{"formula": "Cu3Al(100)/B(11-20) interface, lattice match 3", "xc": "r²SCAN+rVV10", "remark": "this method failed a lab check: work of separation", "work of separation W_sep [J m⁻²]": 2.45}
{"formula": "hexagonal Mo3InTe3", "sg": "P6_3/m", "xc": "r²SCAN+rVV10", "volumetric mass density [g/cm^3]": 7.35, "energy relative to competing phases [meV per atom]": -9, "atomization energy per atom [eV/atom]": 4.30}